Simulation summary

Task: estimate the r2SCAN result for AlHfIr in #216.
Answer: volume of the unit cell 232.0 Å³, number of formula units Z 4 and volume per atom 19.33 Å³

Q: What does PET-OMat-S (machine-learned potential) give for Cu2HfPd5 in #139?
A: The volume of the unit cell (16 atoms) is 238.2 Å³.

Q: What does r2SCAN+rVV10 give for Ag2HgSiTeSe3 in Cm?
A: The volume of the unit cell is 422.2 Å³ and the number of atoms in the cell is 16.

Task: estimate the LDA+U result for La2Ni2O7 in #227.
Answer: volume of the unit cell (Z = 8) 1009 Å³